Simulation summary

strained cells' levels (r²SCAN, without spin-orbit coupling) predicts that monoclinic ordered Cd0.5Zn0.5Sb in P2_1/c has a hole deformation potential of 2.0 eV.
strained cells' levels (r²SCAN, without spin-orbit coupling) gives orthorhombic Hg2MgS3 in Imm2 a hole deformation potential of 1.4 eV.